Calculated properties

Within hybrid DFT (HSE06), Mo6Ta (space group R-3m, rhombohedral) is found to have a calculated band gap E_g of 0.00 eV.
HgCN2 (mercury(II) cyanamide) (space group P2_1/c, monoclinic) was studied in hybrid DFT (HSE06) (remark: doubtful: it includes the strain energy of another functional's geometry), where its ΔE_f equals 0.49 eV atom⁻¹. In experiments on HgCN2 (phase not stated), the formation enthalpy is 276 kJ/mol (298 K).
WCrO6 (space group P-1, triclinic) was studied in r2SCAN+U+rVV10, where its cell volume per atom equals 11.6 Å³/atom.
Lu2S3 (lutetium sulfide) (space group Fddd, orthorhombic) (same cell size and shape as Y2S3) was studied in DFT (r2SCAN), where its calculated minimum direct band gap equals 2.358 eV.
InZn2AgSe3S (space group P1, triclinic) (light: sun, lifetime: 1, gap: HSE06, bands: semilocal) was studied in AMSET (on r2SCAN's bands), where its electron mobility in the cell equals 538.2 cm²/Vs and its hole mobility in the cell equals 40.4 cm²/Vs.
MgZr3Rh2 (space group P4mm) was studied in DFT (r2SCAN), where its interband ε_2 at 3 eV equals 16 and its interband ε_2 at 5 eV equals 10.
Within PBE0, Hf on Zr's site next to Sc on Zr's site in monoclinic ZrO2 (space group P21/c) is found to have a metastable charge-state transition level (2+/+) referenced to the VBM of 0.61 eV and a metastable charge-state transition level (+/0) referenced to the VBM of 0.62 eV.
Within DFT (r2SCAN), Sn3ZnSr2 (space group Pmm2, orthorhombic) is found to have an interband ε_2 at 0.5 eV of 41, an interband ε_2 at 0.75 eV of 18, an interband ε_2 at 1 eV of 17, an interband ε_2 at 1.25 eV of 14, an interband ε_2 at 1.5 eV of 13 and an interband ε_2 at 2 eV of 18.
Within DFT (r2SCAN), Cu3NiLa2As4 (space group P-4m2, tetragonal) is found to have a resistivity × MFP, worst axis of 55.4 ×10⁻¹⁶ Ω m².
SrZn3Ga (space group I4mm) was studied in r2SCAN+D3(BJ), where its cell volume per atom equals 19.6 Å³/atom.
Within r2SCAN+rVV10, C14H8O2 (space group P2_1/c, monoclinic) is found to have a zz component of the O electric-field-gradient tensor in its principal axis system of 16.1 ×10²¹ V/m², a quadrupole asymmetry parameter for oxygen of 0.45, an absolute value of eQV_zz/h at the oxygen nucleus of 9.99 MHz and a highest zero-field quadrupole resonance frequency of the O nuclei of 2.89 MHz.
Within DFT (LDA), AlMoTaTi (space group F-43m, cubic) is found to have a G_VRH of 51.82 GPa, a Hill-averaged Young's modulus of 142.6 GPa, an elastic tensor component C11 of 229.5 GPa, an elastic tensor component C12 of 173.3 GPa, an elastic tensor component C44 of 78.01 GPa and a Poisson's ratio (Voigt–Reuss–Hill average) of 0.376.
Within DFT (r2SCAN), ZnAu6La2 (space group P-3m1, trigonal) is found to have a ΔE_f of -0.67 eV atom⁻¹.
Co3Ca2O8 (space group P-1, triclinic) was studied in r2SCAN+U (remark: without LO-TO splitting), where its highest-frequency Γ mode without LO–TO splitting equals 688 1/cm.
CoNiAgF6 (space group C2/c, monoclinic) was studied in hybrid DFT (HSE06), where its magnitude of the largest Co magnetic moment within atomic spheres equals 3.19 μ_B, its magnitude of the largest Ni magnetic moment within atomic spheres equals 1.76 μ_B and its magnitude of the largest F magnetic moment within atomic spheres equals 0.13 μ_B.
CaAu2Ge2 (space group I4/mmm) was studied in DFT (r2SCAN), where its zz component of the Ca electric-field-gradient tensor in its principal axis system equals -0.18 ×10²¹ V/m², its quadrupole asymmetry parameter for calcium equals 0.00, its absolute value of eQV_zz/h at the calcium nucleus equals 0.178 MHz, its highest zero-field quadrupole resonance frequency of the Ca nuclei equals 0.038 MHz, its zz component of the Ge electric-field-gradient tensor in its principal axis system equals 1.89 ×10²¹ V/m² and its quadrupole asymmetry parameter for germanium equals 0.00.
Within r2SCAN+U, MnLaSrSbO6 (space group Pc, monoclinic) is found to have an energy above hull (E_hull) of 0.0 meV atom⁻¹, a calculated density of 6.25 g/cc and an E_form (SOC) of -2.731 eV atom⁻¹.
TiSiC2 (space group R3m, rhombohedral) was studied in r2SCAN-L, where its effective mass of electrons equals 0.76 m₀.
Within DFT (r2SCAN), Ru7Nb4Ge6 (space group Im-3m, cubic) is found to have a CIELAB lightness of 82, a colour parameter a* of 0.00, a CIELAB b* of 4 and a C* (CIELAB color) of 4.
Within DFT (r2SCAN), VPt on AlAs(001) is found to have an interface energy per unit area of 0.80 J/m².
Within DFT (r2SCAN), Pt2HoSi (space group Pnma, orthorhombic) is found to have a shear modulus μ of 59.4 GPa, a Young's modulus of 159 GPa, a Poisson's coefficient ν of 0.34, a calculated density of 14.1 g/cc, a K of 158 GPa and an elastic anisotropy index Aᵁ of 0.59.
Within PBEsol+SOC, ReLi2I6 (space group P-31m, trigonal) (remark: not the ground state) is found to have a magnetic moment of 0.31 μB/atom.
Within DFT (r2SCAN), RbPdInF6 (space group C2) is found to have a minimum Pd–F interatomic distance of 1.98 angstrom, a minimum In–F interatomic distance of 2.00 angstrom and a minimum Rb–F interatomic distance of 2.80 angstrom.
PrKO2 (space group R-3m, rhombohedral) was studied in DFT (r2SCAN), where its 298 K rms displacement ⟨u_c²⟩^(1/2) of potassium atoms equals 0.104 angstrom, its 298 K rms displacement ⟨u_⊥c²⟩^(1/2) of potassium atoms equals 0.125 angstrom, its 298 K rms displacement ⟨u_c²⟩^(1/2) of praseodymium atoms equals 0.090 angstrom, its 298 K rms displacement ⟨u_⊥c²⟩^(1/2) of praseodymium atoms equals 0.065 angstrom, its 298 K rms displacement ⟨u_c²⟩^(1/2) of oxygen atoms equals 0.093 angstrom and its 298 K rms displacement ⟨u_⊥c²⟩^(1/2) of oxygen atoms equals 0.086 angstrom.
RuZnO4 (space group P2/c, monoclinic) was studied in DFT (r2SCAN), where its occupation n_3d per Zn atom equals 9.9, its normalized first moment of the occupied Zn 3d projected density of states about the VBM equals -5.33 eV, its occupation n_4d per Ru atom equals 5.4, its normalized first moment of the occupied Ru 4d projected density of states about the VBM equals -4.93 eV, its occupation n_2p per O atom equals 4.9 and its normalized first moment of the occupied O 2p projected density of states about the VBM equals -3.82 eV.
Within DFT (r2SCAN), NaCaDyF6 (space group P3) is found to have an electron density-of-states effective mass of 0.58 m₀, a conduction-band effective DOS at 300 K of 1.1e+19 per cm³, a CB1–CB2 separation of 0.75 eV, a hole effective mass of 8.6 m₀, a density of states effective mass of holes of 26 m₀ and an effective DOS N_v (T = 300 K) of 3.3e+21 per cm³.
TiWTa2C4 (space group I-4m2, tetragonal) was studied in PET-MAD-S 1.6 (machine-learned potential), where its G_VRH equals 160.4 GPa, its Hill-averaged Young's modulus equals 401.4 GPa, its elastic tensor component C11 equals 632.8 GPa, its elastic tensor component C12 equals 94.45 GPa, its elastic tensor component C13 equals 83.29 GPa and its elastic tensor component C33 equals 630.6 GPa.
Holes in HfYSbO6 (space group P-31c, trigonal) was studied in r2SCAN with spin–orbit coupling (remark: The holes are so heavy that they may hop rather than move in bands, which the calculation assumes), where its Seebeck coefficient S at T = 300 K and doping concentration 1e+18 cm⁻³ equals 826 uV/K, its Seebeck coefficient S at T = 300 K and doping concentration 1e+19 cm⁻³ equals 627 uV/K, its Seebeck coefficient S at T = 300 K and doping concentration 1e+20 cm⁻³ equals 429 uV/K and its Seebeck coefficient S at T = 300 K and doping concentration 1e+21 cm⁻³ equals 232 uV/K.
Zr3GeN2 (space group P6_3/mmc, hexagonal) was studied in r2SCAN with the coupling to phonons, where its linear specific heat coefficient γ_el (r2SCAN, incl. any SOC correction) equals 6.80 mJ/(mol K²).
W(110) (Im-3m) covered by NdGa2(0001) (P6/mmm), coincidence cell 2 was studied in r2SCAN+rVV10, where its separation work equals 3.75 J/m², its shortest interatomic distance across the interface equals 2.56 angstrom and its contact potential difference V_CPD equals -0.485 eV.
Within r2SCAN with HSE06 band edges, the interface between Al3Sb and a-HfO2 (remark: a learned potential made the glass; doubtful) is found to have a p-type Schottky barrier height of 4.40 eV.
MgCa4Te2S3 (space group R-3m, rhombohedral) was studied in hybrid DFT (HSE06), where its calculated minimum direct band gap equals 2.66 eV and its calculated band gap with SOC equals 1.58 eV.